Simulation summary

rhombohedral Na3VO4·3H2O (space group R3), point defect Va_{O}, site 3a at 0 0 0.81 | DD-RSH-CAM (remark: further charges may be stable) | donor ionization energy (+1/0): 3.25 eV